Calculated properties

BaAu2Ga (space group Pmmn, No. 59) | r2SCAN meta-GGA | unscreened free-carrier plasma energy ħω_p: 4.30 eV | minimum unscreened plasma energy over polarizations: 1.35 eV | lowest plasmon energy: 8.12 eV | quasi-static Q_LSPR (−ε1/ε2) at 633 nm: 0.46 | αs (opaque sample): 39 %
Gd2AlGe2 (space group C2/c, No. 15) | r2SCAN meta-GGA | unscreened free-carrier plasma energy ħω_p: 3.35 eV | minimum unscreened plasma energy over polarizations: 2.26 eV | lowest plasmon energy: 14.85 eV | αs (opaque sample): 47 % | daylight transmission at 10 nm thickness: 24 % | spectral width of the indefinite-permittivity range: 0.00 eV
La3Ag4Sn4 (space group Immm, No. 71) | r2SCAN meta-GGA | unscreened free-carrier plasma energy ħω_p: 2.73 eV | minimum unscreened plasma energy over polarizations: 2.14 eV | lowest plasmon energy: 12.22 eV | αs (opaque sample): 50 % | daylight transmission at 10 nm thickness: 23 % | spectral width of the indefinite-permittivity range: 0.00 eV
D022-ordered CrNi3 | r2SCAN meta-GGA | unscreened free-carrier plasma energy ħω_p: 3.85 eV | minimum unscreened plasma energy over polarizations: 3.30 eV | lowest plasmon energy: 10.99 eV | quasi-static Q_LSPR (−ε1/ε2) at 633 nm: 0.14 | αs (opaque sample): 33 % | daylight transmission at 10 nm thickness: 12 %
Sr3Zn4 (space group Immm, No. 71) | r2SCAN meta-GGA | unscreened free-carrier plasma energy ħω_p: 4.06 eV | minimum unscreened plasma energy over polarizations: 3.37 eV | lowest plasmon energy: 10.04 eV | quasi-static Q_LSPR (−ε1/ε2) at 633 nm: 1.3 | αs (opaque sample): 30 % | daylight transmission at 10 nm thickness: 45 %
Hf5TiC6 (space group C2/m, No. 12) | r2SCAN meta-GGA | unscreened free-carrier plasma energy ħω_p: 3.65 eV | lowest plasmon energy: 16.54 eV | αs (opaque sample): 51 % | daylight transmission at 10 nm thickness: 32 % | spectral width of the indefinite-permittivity range: 0.00 eV | interband ε2 averaged over 800–2500 nm: 25
BaMg2GaSi (space group I4mm, No. 107) | r2SCAN meta-GGA | unscreened free-carrier plasma energy ħω_p: 3.66 eV | minimum unscreened plasma energy over polarizations: 2.84 eV | lowest plasmon energy: 11.67 eV | αs (opaque sample): 50 % | daylight transmission at 10 nm thickness: 30 % | spectral width of the indefinite-permittivity range: 0.16 eV
CaPdAl3 (space group Pnma) | r2SCAN meta-GGA | unscreened free-carrier plasma energy ħω_p: 3.78 eV | minimum unscreened plasma energy over polarizations: 2.70 eV | lowest plasmon energy: 14.10 eV | quasi-static Q_LSPR (−ε1/ε2) at 633 nm: 0.18 | αs (opaque sample): 38 % | daylight transmission at 10 nm thickness: 25 %